Computed values

DFT-r2SCAN run on rhombohedral MgZn₃C₄N₈ in R3̄m, #166 finished: cell volume V (hexagonal axes) = 511.5 Å³, number of formula units Z = 3
MACE-MPA-0 (machine-learned potential) run on rhombohedral ordered Ga₀.₅Al₀.₅Bi in R3m, #160 finished: unit cell volume (hexagonal axes) = 393.7 Å³, number of atoms in the cell = 12
r2SCAN+U run on monoclinic sodium neptunium oxide NaNpO₃ in Cc, #9 finished: conventional cell volume = 287.2 Å³, number of atoms in the cell = 20
r2SCAN+rVV10 run on C5H4LiNO3S in P-1 finished: unit-cell volume = 631.2 Å³, number of formula units Z = 4